Crystal; Symmetry; Functional; Result
Ba2InGaS5; Cmc21, no. 36; r²SCAN+rVV10; "Cv (T = 50 K) 71.1 J/(mol K); Cv (T = 100 K) 137.7 J/(mol K); Cv (T = 200 K) 192.6 J/(mol K); Cv (T = 298 K) 208.8 J/(mol K); Cv (T = 600 K) 220.5 J/(mol K); Cv (T = 1000 K) 223.2 J/(mol K)"
La2MgRh4Bi3; P-4m2, no. 115; r²SCAN; "energy above the convex hull 74 meV per atom; cohesive energy (E_coh) 4.44 eV per atom; density of states at the Fermi energy 0.53 per eV per atom; Sommerfeld constant without mass enhancement 12.5 mJ/(mol K²); crystal density 9.88 g cm⁻³; heat of formation with spin-orbit effects included -0.578 eV per atom"